First-principles data

PBEsol predicts that PdRuTi6 in Pm-3, No. 200 has a volume of the conventional unit cell (8 atoms) of 123.1 Å³ and a volume per atom of 15.38 Å³. r²SCAN gives Mg12C15H16I8Br16 in P1, No. 1 a unit cell volume (Z = 1) of 1341 Å³ and a volume per atom of 20.01 Å³. r²SCAN predicts that LiO6TaTe in R3, No. 146 has a cell volume (hexagonal axes, 27 atoms) of 304.6 Å³. r²SCAN gives MgPt4Y in F-43m, No. 216 a conventional cell volume of 429.4 Å³ and a number of formula units Z of 4. HSE06 predicts that B2GaP3 in P3m1, No. 156 has a conventional cell volume (6 atoms) of 85.63 Å³ and a volume per atom of 14.27 Å³. HISS predicts that InNiPdSn2 in P3m1, No. 156 has a unit cell volume (Z = 1) of 95.55 Å³. HSE06 gives S3SeSnZn2 in Cm, No. 8 a unit cell volume (14 atoms) of 328.2 Å³ and a volume per atom of 23.44 Å³. PBEsol predicts that AlCd2Ru in Pm, No. 6 has a cell volume (Z = 2) of 148.5 Å³. r2SCAN+rVV10 predicts that Sc2MoZn5 in I4mm has a unit cell volume (16 atoms) of 257.0 Å³ and a volume per atom of 16.06 Å³. MS1 predicts that Hf2SbW in P4/mmm, No. 123 has a cell volume (Z = 1) of 77.60 Å³. r2SCAN+U predicts that Bi2CoMnO6 in C2/c, No. 15 has a volume of the conventional unit cell of 476.8 Å³ and a number of formula units Z of 4. r²SCAN predicts that Cu12MgSc12Se36Sr11 in Imm2, No. 44 has a cell volume of 3256 Å³ and a number of formula units Z of 2. r2SCAN+rVV10 gives Ge2Se4Ta in P-6m2, No. 187 a cell volume of 170.8 Å³ and a number of atoms in the cell of 7. r²SCAN gives Ag6O8Te in R-3, No. 148 a cell volume V (hexagonal axes) of 625.1 Å³ and a number of atoms in the cell of 45. PET-OMat-S (machine-learned potential) predicts that spinel manganese gallium oxide has a unit cell volume (56 atoms) of 633.9 Å³. LDA gives In2GaAlP4 in R3m a conventional cell volume (hexagonal axes) of 535.4 Å³, a number of atoms in the cell of 24 and a volume per atom of 22.31 Å³. PBEsol gives Sr2Ni2GeSi in P4mm a cell volume V (6 atoms) of 136.8 Å³. r2SCAN+U predicts that cobaltous chromate in Cmcm, No. 63 has a unit-cell volume (24 atoms) of 285.4 Å³ and a volume per atom of 11.89 Å³. PBEsol predicts that AgLi2Bi in Fm-3m (remark: doubtful: the cell's symmetry or starting geometry may have kept it from a lower structure) has a unit cell volume (16 atoms) of 287.6 Å³. r²SCAN gives Mo10Nb3Ta2Ti in Amm2, No. 38 a unit-cell volume of 520.7 Å³, a number of atoms in the cell of 32 and a volume per atom of 16.27 Å³. PBE gives ordered Cd0.5Hg0.5O in P4/mmm, No. 123 a volume of the conventional unit cell (4 atoms) of 57.05 Å³ and a volume per atom of 14.26 Å³. optPBE-vdW gives AlAuMg2 in Fmmm, No. 69 a volume of the unit cell (Z = 4) of 294.4 Å³. r²SCAN predicts that Be4CrN4 in P63mc has a cell volume V (18 atoms) of 130.0 Å³. LAK gives silicon hexaboride in Pm-3m, No. 221 a unit cell volume (Z = 1) of 71.33 Å³. SevenNet-l3i5+D3(BJ) (machine-learned potential) predicts that RbNaPtC6N6 in P312 has a unit cell volume of 298.1 Å³, a number of formula units Z of 1 and a volume per atom of 19.87 Å³. r²SCAN gives La3SnZn2 in P4/mmm, No. 123 a cell volume (Z = 1) of 167.5 Å³. PBEsol gives In3NiPt in P2/m, No. 10 a cell volume of 187.3 Å³ and a number of atoms in the cell of 10. PBEsol gives Mo15Ti in Pm-3m, No. 221 a unit cell volume of 244.4 Å³, a number of formula units Z of 1 and a volume per atom of 15.28 Å³. PET-OMAD-S (machine-learned potential) gives α-quartz-type beryllium difluoride a cell volume of 102.2 Å³ and a number of formula units Z of 3. PET-OMat-S (machine-learned potential) gives AuCu11In2Sc2 in I4/mmm, No. 139 a unit cell volume of 468.9 Å³, a number of atoms in the cell of 32 and a volume per atom of 14.65 Å³. r2SCAN+rVV10 predicts that Ba5Bi2OTe in P4/mmm, No. 123 has a conventional cell volume of 349.5 Å³, a number of atoms in the cell of 9 and a volume per atom of 38.83 Å³. PBE predicts that Al4AsP3 in Amm2, No. 38 has a unit cell volume of 343.9 Å³ and a number of formula units Z of 2.